First-principles data

crystal & symmetry & theory & C$_{V}$ at 50 K [J/(mol K)] & C$_{V}$ at 100 K [J/(mol K)] & C$_{V}$ at 200 K [J/(mol K)] & C$_{V}$ at 298 K [J/(mol K)] & C$_{V}$ at 600 K [J/(mol K)] & C$_{V}$ at 1000 K [J/(mol K)] & observed \\
\hline
PtGeSeS$_{2}$ & C2/m & r2SCAN+rVV10 & 32.0 & 66.0 & 100.0 & 112.0 & 121.5 & 123.5 & - \\
VMg$_{2}$O$_{3}$ & Immm & r2SCAN+U & 3.6 & 28.2 & 84.0 & 112.2 & 138.6 & 145.8 & - \\
CoMgGe & P4/nmm & DFT (r2SCAN) & 12.0 & 38.1 & 61.8 & 68.4 & 73.2 & 74.1 & - \\
Rb$_{3}$KTl$_{4}$Cl$_{8}$ & R$\bar{3}$m & r2SCAN+rVV10 & 242 & 342 & 384 & 392 & 397 & 398 & - \\
TiGaSbO$_{6}$ & P4$_{2}$nm & DFT (r2SCAN) & 14.4 & 54.0 & 123.3 & 162.9 & 205.2 & 216.9 & - \\
TiFeIrGa & F-43m & DFT (r2SCAN) & 16.0 & 51.6 & 82.4 & 91.2 & 97.6 & 98.8 & - \\
Al$_{2}$AuAgO$_{4}$ & P-6m2 & DFT (r2SCAN) & 24.0 & 55.2 & 111.2 & 146.4 & 183.2 & 193.6 & - \\
InCuF$_{6}$ & R-3 & DFT (r2SCAN) & 29.6 & 78.4 & 138.4 & 165.6 & 189.6 & 196.0 & - \\
Tl6TeO12 & R-3 & DFT (r2SCAN) & 101 & 198 & 323 & 388 & 448 & 464 & - \\
BiMgMnO6 & P-1 & DFT (r2SCAN) & 22.5 & 62.1 & 132.3 & 171.0 & 207.9 & 218.7 & - \\
6H-Ru$_{2}$GdBa$_{3}$O$_{9}$ & - & DFT (r2SCAN) & 80 & 165 & 262 & 309 & 354 & 366 & - \\
GaAl2N3 & Cc & DFT (r2SCAN) & 4.8 & 24.0 & 64.2 & 94.2 & 131.4 & 142.8 & - \\
rock salt magnesium telluride (MgTe) & - & r2SCAN+rVV10 & 20.2 & 36.6 & 45.8 & 48.0 & 49.4 & 49.8 & - \\
Ba$_{4}$GeP & P4/mmm & DFT (r2SCAN) & 92.4 & 129.0 & 144.0 & 147.0 & 148.8 & 149.4 & - \\
Zn$_{3}$P$_{2}$S$_{8}$ & P-4n2 & DFT (r2SCAN) & 73 & 152 & 240 & 278 & 311 & 320 & - \\
SrMgC$_{2}$O$_{6}$ & R-3 & DFT (r2SCAN) & 31 & 75 & 127 & 156 & 206 & 230 & - \\
AgCr4SnSe8 & F-43m & DFT (r2SCAN) & 108 & 225 & 308 & 329 & 344 & 347 & - \\
In$_{4}$AgSbSe$_{8}$ & R3m & r2SCAN+rVV10 & 155 & 266 & 323 & 337 & 346 & 349 & - \\
Ba2GdNbO6 & I4/m & DFT (r2SCAN) & 57 & 118 & 181 & 210 & 238 & 245 & - \\
ZnMn4O8 & R-3m & r2SCAN+U & 27 & 77 & 179 & 240 & 299 & 315 & - \\
WNiSrBaO$_{6}$ & F-43m & r2SCAN+U & 45 & 101 & 167 & 200 & 234 & 244 & - \\
Cu$_{3}$Sr$_{2}$O$_{5}$ & Cmmm & DFT (r2SCAN) & 36 & 102 & 178 & 210 & 238 & 245 & - \\
Ga (elemental gallium) & Cmce & DFT (r2SCAN) & 10.2 & 18.3 & 22.9 & 24.0 & 24.7 & 24.9 & heat capacity 26.6 J/(mol K) (298 K) \\
Mn$_{2}$BaO$_{3}$ & Immm & r2SCAN+U & 27.0 & 67.8 & 112.2 & 129.6 & 144.0 & 147.6 & - \\
Sn$_{2}$Co$_{3}$CuS$_{8}$ & Imm2 & DFT (r2SCAN) & 59 & 160 & 273 & 311 & 339 & 346 & - \\
Ba2SrSeO6 & Fm-3m & DFT (r2SCAN) & 51 & 103 & 165 & 199 & 234 & 244 & - \\
Ag$_{2}$SiP$_{2}$ & I-42d & DFT (r2SCAN) & 41.0 & 68.0 & 97.5 & 110.0 & 120.5 & 123.0 & - \\
Mg14CoFeO16 & P4/mmm & r2SCAN+U & 19 & 144 & 442 & 598 & 739 & 778 & - \\
TiCsI$_{3}$ & C2/c & r2SCAN+U+rVV10 & 80.5 & 107.0 & 119.5 & 122.0 & 124.0 & 124.5 & - \\
K2IrCl5·H2O & Pnma & DFT (r2SCAN) & 80 & 144 & 199 & 220 & 243 & 254 & - \\
BeTe (beryllium telluride) & R-3m & r2SCAN+rVV10 & 14.0 & 23.6 & 36.4 & 42.4 & 47.8 & 49.0 & - \\
CuMgAs & P4/nmm & DFT (r2SCAN) & 23.7 & 49.8 & 66.6 & 70.8 & 73.8 & 74.4 & - \\